Calculated properties

Compound, Symmetry, System, Functional, Theoretical VBM–CBM gap [eV]
InGe2Te3, "Immm, no. 71", +1.5% biaxial strain in the (001) plane, HISS+SOC, 0.00